Computed values

With PBE+D3, we obtain for orthorhombic beryllium silicon nitride (space group Pna2$_{1}$) a shear modulus (isotropic average) of 178 GPa, an isotropic modulus of elasticity E of 425 GPa, a Poisson's ratio (polycrystalline average) of 0.193, an elastic tensor component C$_{11}$ of 506 GPa, an elastic tensor component C$_{12}$ of 126 GPa and an elastic tensor component C$_{13}$ of 80.5 GPa.

Calculations on the (01$\bar{1}$2) surface plane of rhombohedral BiScSe$_{2}$ (space group R$\bar{3}$m) with r2SCAN+rVV10 yield a surface energy of 0.37 J/m^2.

With r2SCAN, we obtain for amorphous Cu70Zr18Si12 (remark: a learned potential made the glass; this method failed its lab check) a κ$_{total}$ at 300 K of 5.19 W/(m K), an electronic contribution to the thermal conductivity at 300 K of 4.50 W/(m K) and a lattice thermal conductivity at 300 K of 0.68 W/(m K).

With r2SCAN+U+rVV10, we obtain for monoclinic MnGe$_{2}$Br$_{6}$ (space group C2/m) a M$_{tot}$ (monolayer) of 5 μB per formula unit, a layer thickness between outermost atomic planes of 3.29 Å, a single-layer strain on separation from the parent crystal of 0.0 %, a repeat distance per layer in the bulk of 6.30 Å and a min. interlayer contact length of 3.83 Å.